formula  space group  method  result
HfTi2C3  I4/mmm  r²SCAN  frequency of the lowest Γ-point optical mode (negative values denote imaginary frequencies) 180.5 cm^-1
Mn₂RhCo  Fm3̄m  PBEsol  volume per atom 12 Å³ per atom
Cs2AgBiBr6  Fm-3m  PET-OMAD-S (machine-learned potential)  volume per atom 35 Å³ per atom
VNiSi  F4̄3m  PBEsol  highest spin moment of any atom 0.727 μ_B